## NpMgEu$_2$O$_6$ (C2/m), Mössbauer signal from 151Eu nuclei
r2SCAN results
chemical isomer shift of europium with respect to EuF$_3$: -6.5 mm/s

## Eu$_2$SeBr$_2$ (P$\bar{3}$m1), Mössbauer signal from 151Eu nuclei
r2SCAN+rVV10 results
chemical isomer shift of europium with respect to EuF$_3$: -12.5 mm/s
quadrupole coupling eQV_zz at the Eu site: 2.92 mm/s
electric field gradient V$_{zz}$ at Eu: 2.32 ×10²¹ V/m²
electric field gradient asymmetry η at the europium nucleus: 0.00